Calculated properties

C16H18OS [P-1] by r2SCAN+rVV10 => principal component of the electric field gradient at the oxygen site 16.2 ×10²¹ V/m², η_Q(O) 0.29, magnitude of C_Q(O) 10.0 MHz, highest pure quadrupole resonance frequency of oxygen 2.96 MHz, principal component of the electric field gradient at the sulfur site -18.7 ×10²¹ V/m², η_Q(S) 0.34
Cr2Cu3Ge [P63/mmc] by MS2 (remark: not the ground state) => total magnetic moment per atom 1.3 μB/atom
2H-MoS2 [P63/mmc], interstitial Ar, in the growth that favours it most by r2SCAN+rVV10 with HSE06 band edges => energy of defect formation with the Fermi level at the gap centre 3.88 eV
amorphous Zr48Si26Hf17La9 oxide by r2SCAN+rVV10 (remark: a learned potential made the glass) => harmonic specific heat at 100 K 0.168 J/(g K), harmonic specific heat at 150 K 0.258 J/(g K), harmonic specific heat at 200 K 0.328 J/(g K), harmonic specific heat at 250 K 0.382 J/(g K), harmonic specific heat at 300 K 0.423 J/(g K), harmonic specific heat at 400 K 0.478 J/(g K)